Calculations on Pb3SiO (Pm-3m) with revTPSS yield a heat of formation of -0.06 eV per atom.

Calculations on N on O's site next to interstitial H in monoclinic ZrO2 (P21/c) with HSE06 yield a metastable trap level Et − Ev (+/0) of 1.24 eV, a metastable trap depth Ec − Et (+/0) of 3.97 eV, a metastable trap level Et − Ev (-/2-) of 3.68 eV and a metastable trap depth Ec − Et (-/2-) of 1.52 eV.